Calculated properties

Compound	Space group	Theory	Real part of the dielectric constant at a wavelength of 633 nm	Imaginary relative permittivity (2nk) at 633 nm
rhombohedral BaCu$_4$Sb$_2$	R-3m, no. 166	r2SCAN meta-GGA	9.8	16
tetragonal Zr$_2$NbIr$_9$	P4/mmm, no. 123	r2SCAN meta-GGA	13	22
tetragonal Nb$_5$Cr$_4$Ru	P4/mmm, no. 123	r2SCAN meta-GGA	10	34
tetragonal YHfGa$_6$	P4/mmm, no. 123	r2SCAN meta-GGA	-6.6	30
rhombohedral Hf$_4$CN$_3$	R-3m, no. 166	r2SCAN meta-GGA	-11	1.8
LaPtCu	P63/mmc	r2SCAN meta-GGA	4.5	17
hexagonal La$_5$Sn$_3$I	P6$_3$/mcm, no. 193	r2SCAN meta-GGA	7.2	15
cubic AuHf$_4$S$_8$	F-43m, no. 216	r2SCAN meta-GGA	9.7	1.5
cubic Co$_2$IrSi	F-43m, no. 216	r2SCAN meta-GGA	14	16
orthorhombic ordered Ba$_{0.5}$Sr$_{0.5}$Ge	Pmc2$_1$, no. 26	r2SCAN meta-GGA	13	14
orthorhombic NbWSi	Pnma, no. 62	r2SCAN meta-GGA	2.5	23
In2BiAs	I-42d	r²SCAN+rVV10	8.6	15
Ag5Ga4	I4/mmm	r2SCAN meta-GGA	-30	19
tetragonal Y$_2$IrPt$_3$Si$_4$	P-4m2, no. 115	r2SCAN meta-GGA	1.3	15
hexagonal SmZnSn	P6$_3$/mmc, no. 194	r2SCAN meta-GGA	1.1	24
orthorhombic YMgAg	Pnma, no. 62	r2SCAN meta-GGA	-13	12
tetragonal Mg$_3$Ir$_4$Si	I4/mmm, no. 139	r2SCAN meta-GGA	2.7	13
tetragonal Ta$_2$Ni$_9$Al	P4/mmm, no. 123	r2SCAN meta-GGA	6.4	31